Simulation summary

- Ba3AlN3 (P63/m): r2SCAN shifted to the HSE06 gap ordinary index no at 589 nm (E ⊥ c) 3.04, nc(589 nm) 2.45
- monoclinic CaBi4S7 (Cm, No. 8): r2SCAN+rVV10 shifted to the HSE06 gap refractive index at 589 nm at 38° to the c axis 3.52, refractive index n at 24° from [100] (λ = 589 nm) 3.75, RI at 589 nm (along b) 4.07
- monoclinic NbVO4 (P21/c, No. 14): r2SCAN+U shifted to the HSE06 gap RI at 589 nm (along b) 2.63, refractive index n at 42° from [100] (λ = 589 nm) 2.64, refractive index at 589 nm at 17° to the c axis 2.80
- monoclinic Rb2CeAc2O6 (C2/m, No. 12): r2SCAN shifted to the HSE06 gap refractive index at 589 nm for light polarized nearly perpendicular to the ab plane 1.73, refractive index n at 3° from [100] (λ = 589 nm) 1.87, RI at 589 nm (along b) 1.87
- triclinic C14H11Cl3N4O2 (P-1, No. 2): r2SCAN+rVV10 shifted to the HSE06 gap n (λ = 589 nm, E at 35° to b) 1.72, refractive index at 589 nm at 9° to the c axis 1.81, refractive index n at 29° from [100] (λ = 589 nm) 2.00
- Na2TeCl6 (R-3): r2SCAN+rVV10 shifted to the HSE06 gap ordinary index no at 589 nm (E ⊥ c) 2.12, nc(589 nm) 2.10
- rhombohedral RaSrBiI (R3m, No. 160): r2SCAN+rVV10 shifted to the HSE06 gap ordinary index no at 589 nm (E ⊥ c) 2.99, nc(589 nm) 3.04
- triclinic C20H19NO4S (P1, No. 1): r2SCAN+rVV10 shifted to the HSE06 gap n (λ = 589 nm, E at 39° to b) 1.64, n (λ = 589 nm, E at 57° to b) 1.79, refractive index at 589 nm at 33° to the c axis 1.89
- monoclinic Na2Li2ZnTeO6 (C2, No. 5): r2SCAN shifted to the HSE06 gap refractive index at 589 nm for light polarized nearly perpendicular to the ab plane 1.75, refractive index n at 4° from [100] (λ = 589 nm) 1.79, RI at 589 nm (along b) 1.80
- rhombohedral Ra2AsI (R-3m, No. 166): r2SCAN+rVV10 shifted to the HSE06 gap ordinary index no at 589 nm (E ⊥ c) 2.74, nc(589 nm) 2.66
- rhombohedral Cs3Na3MgBr8 (R-3m, No. 166): r2SCAN+rVV10 shifted to the HSE06 gap ordinary index no at 589 nm (E ⊥ c) 1.68, nc(589 nm) 1.71
- C3H12GaP (P21/m): r2SCAN+rVV10 shifted to the HSE06 gap refractive index (589 nm, nearly ⊥ bc plane) 1.68, RI at 589 nm (along b) 1.69, refractive index at 589 nm at 4° to the c axis 1.73